Simulation summary

With r2SCAN with HSE06 band edges, we obtain for the interface between YSi and Si(001), with interfacial Sn (remark: this method failed its lab check) an electron barrier of 0.32 eV and a hole barrier of 0.80 eV.

Calculations on the interface between Sn(100) and BiOCl(001) (matlockite structure) with r2SCAN+rVV10 with HSE06 band edges yield an electron barrier of 0.04 eV.

Calculations on P4/mmm MnIr(101) on P42/mnm FeF2(101) with r2SCAN+rVV10 with HSE06 band edges (remark: this method failed a lab check: a barrier's change between two metals on one substrate) yield an electron barrier of 2.08 eV and a hole barrier of 1.63 eV.

Calculations on the interface between Tl(0001) and TiO2-terminated SrTiO$_3$(001) (cubic perovskite structure) with r2SCAN+rVV10 with HSE06 band edges yield an electron barrier of 0.17 eV.